Computed values

With BEEF-vdW, we obtain for CaAuAs (space group Cmc2₁, #36) a cell volume V of 283.0 Å³, a number of formula units Z of 4 and a volume per atom of 23.58 Å³.